Simulation summary

Q: What does r²SCAN+rVV10 give for tetragonal Cu<sub>2</sub>InGaTe<sub>4</sub> (I-4, no. 82) (at 300 K)?
A: The κ<sub>L</sub> is 8.5 W/m·K, the monoisotopic lattice thermal conductivity is 8.7 W/m·K, the phonon thermal conductivity κ<sub>ph</sub> in grains of size 100 nm is 3.8 W/m·K, the phononic thermal diffusivity is 6.0 mm²/s, the C<sub>V</sub>/V is 1.41 MJ/(m³ K) and the C<sub>v</sub>-weighted anharmonic phonon linewidth as % of frequency is 1.2.

Q: What does r2SCAN give for rhombohedral ZnPdF<sub>6</sub> (R-3, no. 148) (remark: without LO-TO splitting)?
A: The top zone-centre optical mode is 582 cm^-1.

Q: What does r²SCAN+rVV10 give for cubic ordered Mg<sub>0.75</sub>Cd<sub>0.25</sub>Te (P-43m, no. 215)?
A: The heat capacity per unit mass at 300 K is 0.273 kJ/(kg K).

Task: estimate the r2SCAN result for tetragonal Sr<sub>2</sub>Pt<sub>4</sub>SnSi<sub>3</sub> (P-4m2, no. 115).
Answer: volume 19 Å^3/atom

Q: What does r2SCAN give for tetragonal Pd<sub>5</sub>SnTe (P4/mmm, no. 123)?
A: The C<sub>11</sub> is 174 GPa, the C<sub>12</sub> is 100 GPa, the C<sub>13</sub> is 130 GPa, the C<sub>33</sub> is 152 GPa, the C<sub>44</sub> is 54.5 GPa and the C<sub>66</sub> is 9.0 GPa.

Task: estimate the r²SCAN+rVV10 shifted to the HSE06 gap result for hexagonal C<sub>9</sub>H<sub>21</sub>O<sub>4</sub>P (P6<sub>3</sub>, no. 173).
Answer: refractive index for 589 nm light polarised normal to the c axis 1.60 and refractive index at 589 nm for light polarized along c 1.59

Q: What does PBEsol give for Ga6AlP5As2 (R3m)?
A: The minimum optical phonon frequency ω<sub>min</sub> at the Γ point (imaginary modes negative) is 41.03 cm^-1, the lattice thermal conductivity at 300 K, averaged over x, y and z is 35.49 W/m·K, the lattice thermal conductivity κ<sub>⊥</sub> (normal to c) at 300 K is 40.27 W/m·K, the c-axis lattice thermal conductivity at 300 K is 25.95 W/m·K and the isotopically pure lattice thermal conductivity κ<sub>pure</sub> at 300 K, averaged over x, y and z is 36.63 W/m·K.

Q: What does r2SCAN give for cubic Zr<sub>2</sub>Ru<sub>6</sub>B (Fm-3m, no. 225)?
A: The distance between the nearest ruthenium and boron atoms is 2.10 Å and the distance between the nearest zirconium and ruthenium atoms is 2.84 Å.

Task: estimate the SG4 result for tetragonal TiNb<sub>3</sub> (P4/mmm, no. 123).
Answer: calculated bandgap energy 0.0 eV

Q: What does MACE-MPA-0 (machine-learned potential) give for hexagonal LiCuGa<sub>2</sub>O<sub>4</sub> (P-6m2, no. 187) (remark: without LO-TO splitting)?
A: The top zone-centre optical mode is 856 cm^-1.

Q: What does HSE06 give for triclinic CoP<sub>4</sub>O<sub>12</sub> (P-1, no. 2)?
A: The calculated bandgap energy is 2.9 eV.

Q: What does HSE06 give for cubic Pt(SeO<sub>3</sub>)<sub>2</sub> (Pa-3, no. 205)?
A: The calculated bandgap energy is 2.7 eV.

Q: What does r²SCAN+rVV10 give for triclinic C<sub>16</sub>H<sub>10</sub>Br<sub>2</sub>F<sub>4</sub>N<sub>2</sub> (P-1, no. 2)?
A: The volume is 11 Å^3/atom.

Q: What does rev-vdW-DF2 give for Ge2Sn2S3Se (R3m) (+3.38% shear strain between [1-100] and [0001])?
A: The minimum optical phonon frequency ω<sub>min</sub> at the Γ point (imaginary modes negative) is 43.54 cm^-1.

Task: estimate the r2SCAN result for BaSrGa2Si2 (P63/mmc) (remark: metallic, and in good metals electrons carry most of the heat).
Answer: B/G ratio 1.26, longitudinal wave velocity 5.02 km s⁻¹, S-wave velocity V<sub>S</sub> 3.12 km s⁻¹, average acoustic velocity 3.44 km s⁻¹, θ<sub>D</sub> 349 K and minimal lattice thermal conductivity (k<sub>min</sub>) 0.73 W/m·K

Q: What does r2SCAN give for rhombohedral Zr<sub>6</sub>Ta<sub>2</sub>NbC<sub>2</sub>N<sub>7</sub> (R3m, no. 160)?
A: The shear modulus G is 169 GPa and the Young's modulus is 424 GPa.

Q: What does r²SCAN+rVV10 give for epitaxial CaF<sub>2</sub> on top of Si (111) (remark: an idealized interface; not checked against measurements)?
A: The inverse interface capacitance (electronic response only) is 2.7 m²/F and the clamped-ion EOT penalty is 0.9 Å.

Task: estimate the r2SCAN result for monoclinic Ag<sub>3</sub>RuBr<sub>2</sub>F<sub>6</sub> (C2/m, no. 12).
Answer: m<sub>h</sub>* along b 0.96 m₀, effective mass of holes at 18° to the ab-plane normal 1.1 m₀ and effective mass of holes at 18° to the a-axis 2.2 m₀

Q: What does r²SCAN+rVV10 give for monoclinic NbS<sub>4</sub> (C2/c, no. 15)?
A: The F<sub>vib</sub>(50 K) is 48 meV/atom, the F<sub>vib</sub>(100 K) is 46 meV/atom, the F<sub>vib</sub>(200 K) is 32 meV/atom, the F<sub>vib</sub>(298 K) is 10 meV/atom, the F<sub>vib</sub>(600 K) is -98 meV/atom and the F<sub>vib</sub>(1000 K) is -299 meV/atom.

Q: What does r²SCAN+rVV10 with HSE06 band edges give for P-4m2 HgCdTe2(001) [zincblende (100)] on C2/c Y2SiO5(10-1)?
A: The valence-band offset (HgCdTe<sub>2</sub> minus Y<sub>2</sub>SiO<sub>5</sub>) is 2.54 eV and the conduction-band offset (HgCdTe<sub>2</sub> minus Y<sub>2</sub>SiO<sub>5</sub>) is -3.59 eV.

Task: estimate the r²SCAN+rVV10 result for monoclinic SiTeSe (P2<sub>1</sub>/c, no. 14).
Answer: ΔE<sub>f</sub> -0.3 eV/atom

Q: What does HSE06 give for NaAgF4 (I4/mcm)?
A: The calculated E<sub>g</sub>^dir is 3.54 eV.

Task: estimate the r2SCAN result for Ca2LaNi (Cmcm).
Answer: number of electrons in occupied 5d states per La atom 2.8, occupied La 5d band center relative to the Fermi level -1.39 eV, number of electrons in occupied 4f states per La atom 0.2, occupied La 4f band center relative to the Fermi level -1.67 eV, number of electrons in occupied 3d states per Ni atom 9.0 and occupied Ni 3d band center relative to the Fermi level -1.97 eV

Q: What does r2SCAN give for TaPt2 (Cmcm)?
A: The unscreened free-carrier plasma energy ħω_p is 4.36 eV, the smallest eigenvalue of the unscreened plasma frequency tensor is 3.89 eV, the first (lowest) plasmon energy is 12.25 eV, the opaque-surface solar absorptance α<sub>sol</sub> is 52 %, the T<sub>lum</sub> (film thickness 10 nm) is 19 % and the width of the hyperbolic frequency range is 0.00 eV.